Calculated properties

Task: estimate the PET-MAD-S 1.6 (machine-learned potential) result for tetragonal NbMo3 (P4_2/mmc).
Answer: unit-cell volume (Z = 2) 130.7 Å³

Q: What does PET-MAD-S 1.6 (machine-learned potential) give for cubic Ca3AuN (Pm-3m)?
A: The conventional cell volume (Z = 1) is 110.8 Å³.

Task: estimate the DFT-HSE06 result for monoclinic ordered Mg0.25Hg0.25Zn0.5Te (C2).
Answer: unit-cell volume 505.9 Å³, number of atoms in the cell 16 and volume per atom 31.62 Å³

Q: What does DFT-r2SCAN give for cubic Rh2PdSn (Fm-3m)?
A: The cell volume (Z = 4) is 247.8 Å³.

Q: What does PET-OMat-S (machine-learned potential) give for CaLaPd4Ge4 (C2/m)?
A: The cell volume (20 atoms) is 391.9 Å³ and the volume per atom is 19.60 Å³.

Task: estimate the DFT-r2SCAN result for monoclinic ScCrO2 (P2/c).
Answer: unit-cell volume 105.4 Å³ and number of formula units Z 2

Task: estimate the SevenNet-l3i5 (machine-learned potential) result for cubic SnSe2 (Fd-3m).
Answer: unit cell volume 1366 Å³ and number of formula units Z 16

Q: What does PET-OMat-S+D3(BJ) (machine-learned potential) give for trigonal NaLi5Bi2 (P3m1)?
A: The unit cell volume is 169.2 Å³ and the number of formula units Z is 1.

Task: estimate the DFT-r2SCAN result for cubic YBi3O6 (Ia-3).
Answer: volume of the conventional unit cell (80 atoms) 1321 Å³

Q: What does PET-OMAD-S (machine-learned potential) give for tetragonal LuNbO4 (P-4m2)?
A: The unit-cell volume is 66.72 Å³ and the number of formula units Z is 1.

Q: What does SevenNet-l3i5 (machine-learned potential) give for CsVBr3 (P63/mmc) (remark: not the ground state)?
A: The unit cell volume (Z = 2) is 343.2 Å³.

Q: What does PET-OMAD-S+D3(BJ) (machine-learned potential) give for orthorhombic CdHgZnS3 (Imm2)?
A: The unit cell volume is 267.1 Å³, the number of formula units Z is 2 and the volume per atom is 22.26 Å³.

Task: estimate the DFT-PBEsol result for tetragonal AgLu2AsSe2 (I-4m2).
Answer: unit cell volume (12 atoms) 347.4 Å³ and volume per atom 28.95 Å³

Q: What does DFT-r2SCAN give for In3Ga2P5 (C2)?
A: The conventional cell volume is 467.3 Å³, the number of atoms in the cell is 20 and the volume per atom is 23.37 Å³.

Q: What does DFT-r2SCAN give for monoclinic Pb3TeO6 (C2/m)?
A: The unit cell volume is 313.2 Å³ and the number of formula units Z is 2.

Q: What does SOGGA give for trigonal V3Re2WP6 (P-31m)?
A: The cell volume V is 158.5 Å³ and the number of formula units Z is 1.

Task: estimate the DFT-PBEsol result for monoclinic In3Ga2AlSb6 (Cm).
Answer: volume of the conventional unit cell 758.1 Å³, number of atoms in the cell 24 and volume per atom 31.59 Å³

Q: What does DFT (LDA) give for monoclinic ScCu2GaO4 (C2/m)?
A: The volume of the conventional unit cell (Z = 2) is 184.3 Å³.

Task: estimate the DFT-PBEsol result for BaSrNiO3 (Imm2).
Answer: cell volume V (Z = 2) 182.5 Å³

Task: estimate the DFT-PBEsol result for rhombohedral Li2Cl3 (R-3c).
Answer: volume of the conventional unit cell (hexagonal axes, Z = 6) 563.5 Å³ and volume per atom 18.78 Å³

Q: What does DFT-r2SCAN give for orthorhombic VNiGe (Pnma)?
A: The unit-cell volume (12 atoms) is 153.8 Å³.

Q: What does PET-OMAD-S (machine-learned potential) give for monoclinic Lu4S2TeSeH4 (C2/m)?
A: The cell volume (Z = 2) is 360.4 Å³.

Q: What does optB88-vdW give for orthorhombic GeTe (Pmn2_1)?
A: The unit-cell volume is 117.6 Å³ and the number of formula units Z is 2.

Q: What does DFT-r2SCAN give for Mg5In6Al (Immm)?
A: The conventional cell volume is 538.6 Å³, the number of atoms in the cell is 24 and the volume per atom is 22.44 Å³.

Task: estimate the MACE-MPA-0 (machine-learned potential) result for LaY2RhPd2Al3 (Amm2).
Answer: volume of the unit cell 376.7 Å³ and number of formula units Z 2

Task: estimate the MACE-MPA-0 (machine-learned potential) result for orthorhombic LaYMn2Os2P4 (C222).
Answer: volume of the unit cell (Z = 2) 318.1 Å³

Q: What does DFT-r2SCAN give for monoclinic Na3LiH4Se4 (P2)?
A: The unit cell volume is 277.9 Å³, the number of formula units Z is 1 and the volume per atom is 23.16 Å³.

Q: What does DFT-r2SCAN give for orthorhombic MgCo6Ga5 (Immm)?
A: The unit cell volume (Z = 2) is 286.3 Å³.

Q: What does DFT-PBEsol give for trigonal Ca2ScN2 (P-3m1)?
A: The volume of the conventional unit cell (5 atoms) is 86.95 Å³ and the volume per atom is 17.39 Å³.

Task: estimate the r2SCAN+rVV10 result for triclinic C12H10Cl2N2O2 (P-1).
Answer: unit cell volume 599.2 Å³ and number of atoms in the cell 56

Task: estimate the r2SCAN+D4 result for trigonal Al6PAs3Sb2 (P3m1).
Answer: unit cell volume 291.5 Å³ and number of formula units Z 1

Task: estimate the DFT-r2SCAN result for AgZn2AlSeS3 (Cm).
Answer: unit cell volume 338.3 Å³ and number of atoms in the cell 16